Computed values

1. Ni-Pt compound Ni$_8$Pt (Immm, no. 71), (0 1 0) slab: DFT-r2SCAN workfunction 4.33 eV
2. Cu$_2$ZnGeTe$_2$S$_2$ (Pmn2$_1$, no. 31): r2SCAN+rVV10 crystal density 5.44 g cm⁻³, E$_{compound}$ − E$_{competing}$ phases 53 meV per atom, crystal binding energy relative to isolated atoms 3.49 eV per atom
3. RbKAuP (rubidium potassium gold phosphide) (P2$_1$/m, no. 11): r2SCAN+rVV10 atomic volume 28.8 Å³/atom
4. Cu$_{0.333}$Ag$_{2.667}$PSe$_4$ (Pmn2$_1$, no. 31), configurationally random alloy: DFT-HSE06 calculated band gap with SOC 1.43 eV
5. GaAs (gallium arsenide), vacancy on the gallium sublattice next to a substitutional magnesium impurity at the gallium site: DFT-r2SCAN (remark: Mg_Ga–v_Ga(0) can rearrange into a lower defect; the host may rearrange around Mg_Ga–v_Ga(0); Mg_Ga–v_Ga can rearrange into a lower defect) (-2/0) defect level above the top of the valence band 0.26 eV
6. Ba-Zn-Sn compound BaZnSn (P6$_3$/mmc, no. 194): DFT-r2SCAN Fermi-level density of states 0.22 per eV per atom
7. I4/mmm BaO$_2$(110)/P4/nmm PbBrF(001) interface, fit 2: r2SCAN+rVV10 work of separation (WoS) 0.309 J/m^2, minimum interfacial distance 3.41 Å, potential step due to the interface dipole -0.765 eV
8. Sr-La-Al compound Sr$_3$LaAl$_8$ (R3m, no. 160): DFT-r2SCAN enthalpy of formation -0.35 eV per atom
9. AlTaO$_4$ (aluminum tantalum oxide) (I4$_1$md, no. 109), vacancy on the tantalum sublattice, at the allowed chemical potentials that minimize its formation energy: r2SCAN with HSE06 band edges (remark: further charges may be stable) defect formation energy of the +2 charge state for E$_F$ at the valence band edge 7.94 eV, defect formation energy of the +1 charge state for E$_F$ at the valence band edge 7.53 eV, defect formation energy of the 0 charge state for E$_F$ at the valence band edge 7.84 eV, defect formation energy of the -1 charge state for E$_F$ at the valence band edge 9.12 eV, defect formation energy of the -2 charge state for E$_F$ at the valence band edge 10.67 eV
10. La$_4$Ni$_2$GaGe$_4$ (lanthanum nickel gallium germanide) (C2/m, no. 12): DFT-r2SCAN enthalpy of formation -0.78 eV per atom
11. Na$_4$TlF$_5$ (sodium thallium fluoride) (C2/m, no. 12): DFT-r2SCAN energy spacing of the two uppermost valence bands 2.14 eV
12. I4$_1$/amd YSi$_2$(101)/P4/nmm BiOF(001) interface: r2SCAN+rVV10 minimum interfacial distance 2.17 Å, potential step due to the interface dipole 0.0164 eV
13. ordered Sn$_{0.25}$Si$_{0.75}$Se$_2$ (C2, no. 5): N12 calculated direct gap E$_g$,dir 1.715 eV
14. zinc blende ZnS, substitutional aluminum impurity at the zinc site: DFT-HSE06 total magnetic moment in charge state +1 0 μ_B
15. La$_2$CoCrO$_6$ (lanthanum cobalt chromium oxide) (R-3, no. 148), at a temperature of 600 K: r2SCAN+U median free path ℓ of the phonons that carry heat 2.3 nm, median speed of heat-carrying phonons 2.8 km/s, median lifetime of heat-carrying phonons 1.1 ps
16. R-3m GeSb$_2$Te$_4$(0001)/R-3m Bi$_4$Te$_3$(10-14) interface: r2SCAN+rVV10 work of separation (WoS) 0.33 J/m^2, minimum interfacial distance 3.20 Å, potential step due to the interface dipole 0.41 eV